Computed values

Calculations on vacancy-ordered double perovskite Cl6MoRb2 with r²SCAN yield a conventional cell volume (Z = 4) of 1007 Å³.
With MEAM (force field), we obtain for Co5Fe (P-6m2) a conventional cell volume (Z = 1) of 67.04 Å³ and a volume per atom of 11.17 Å³.
Calculations on tribarium silicate (I4/mcm) with r2SCAN+D3(BJ) yield a conventional cell volume of 593.1 Å³ and a number of formula units Z of 4.
With PBEsol, we obtain for CrLi8 (I4/mmm) a conventional cell volume (18 atoms) of 340.3 Å³ and a volume per atom of 18.90 Å³.
Calculations on Ba2OS (R-3m) with r2SCAN+rVV10 yield a conventional cell volume (hexagonal axes) of 314.4 Å³ and a number of atoms in the cell of 12.
Calculations on Y2Au2In (Cmmm) with optPBE-vdW yield a conventional cell volume of 240.6 Å³ and a number of formula units Z of 2.
With PBEsol, we obtain for epsilon-bismuth trioxide a conventional cell volume (Z = 4) of 349.0 Å³.
With BEEF-vdW, we obtain for Cd2Y (P6/mmm) a conventional cell volume (3 atoms) of 75.81 Å³.
Calculations on Ba2MgCu (R3m) with MACE-MPA-0 (machine-learned potential) yield a conventional cell volume (hexagonal axes) of 500.4 Å³ and a number of formula units Z of 3.
With r2SCAN+D3(BJ), we obtain for CdZn3GeO6 (R3m) a conventional cell volume (hexagonal axes) of 386.2 Å³ and a number of atoms in the cell of 33.
Calculations on BMgNi3 (Pm-3m) with r2SCAN+rVV10 yield a conventional cell volume of 55.55 Å³ and a number of atoms in the cell of 5.
Calculations on rock-salt titanium monocarbide with LDA yield a conventional cell volume of 77.45 Å³ and a number of formula units Z of 4.
Calculations on cuprous iodide (P3m1) with LDA yield a conventional cell volume (Z = 6) of 297.4 Å³.
With LDA, we obtain for silver gallium ditelluride (P3m1) a conventional cell volume (Z = 1) of 118.1 Å³.
Calculations on Cd7Hg8O16Pd (P-1) with HSE06 yield a conventional cell volume (64 atoms) of 1057 Å³ and a volume per atom of 16.52 Å³.
Calculations on copper(II) molybdate (Cmcm) with r2SCAN+U yield a conventional cell volume (Z = 4) of 307.7 Å³.
With PET-OMAD-S (machine-learned potential), we obtain for GaInSb2 (P3m1) a conventional cell volume of 126.2 Å³ and a number of formula units Z of 1.
With PBE, we obtain for ZrTi2B6 (R-3m) a conventional cell volume (hexagonal axes, Z = 3) of 248.2 Å³ and a volume per atom of 9.194 Å³.
With r²SCAN, we obtain for dicalcium manganate (I4_1/acd) a conventional cell volume of 641.8 Å³, a number of atoms in the cell of 56 and a volume per atom of 11.46 Å³.
With PBEsol, we obtain for Ag5AuGe2 (Amm2) a conventional cell volume (Z = 2) of 269.6 Å³ and a volume per atom of 16.85 Å³.
With r2SCAN+rVV10, we obtain for C3Sn2 (R3m) a conventional cell volume (hexagonal axes) of 424.4 Å³ and a number of formula units Z of 6.
Calculations on TaI2ClF6 (C2/c) with r²SCAN yield a conventional cell volume (40 atoms) of 942.4 Å³.
With PBEsol, we obtain for Al3Ba3LaO12Ta (Amm2) a conventional cell volume of 484.3 Å³, a number of formula units Z of 2 and a volume per atom of 12.11 Å³.
With r²SCAN, we obtain for AgSe2 (Pa-3) a conventional cell volume (Z = 4) of 277.0 Å³.